Within DFT-r2SCAN, Ge5C3 [R3m] is found to have a unit cell volume (hexagonal axes, 24 atoms) of 366.7 Å³. Within r2SCAN+rVV10, RbCuNpSe3 [Cmcm] is found to have a unit cell volume of 650.9 Å³ and a number of atoms in the cell of 24.